First-principles data

Formula; Space group; System; Theory; Result
Ta3SrO4; Ama2; -; r²SCAN; volume 14.1 A^3/atom
GaKAsH; P3m1; -; HSE; theoretical VBM–CBM gap 1.89 eV
monoclinic ZrO2; P2_1/c; substitutional Cl on the O site complexed with a missing O atom; PBE0; "(2+/3+) CTL above the VBM 4.24 eV; (1+/2+) CTL above the VBM 4.50 eV; (0/1+) CTL above the VBM 5.09 eV; (1-/0) CTL above the VBM 5.41 eV; (2-/1-) CTL above the VBM 5.54 eV"
In2Au2Sb; P3m1; pressurized to 2 GPa; WC; theoretical VBM–CBM gap 0.00 eV